- Ti4V9Al11 (No. 65): r2SCAN mean Bader basin volume (Ti) 12.6 Å³, mean Bader basin volume (V) 14.3 Å³, mean Bader basin volume (Al) 16.6 Å³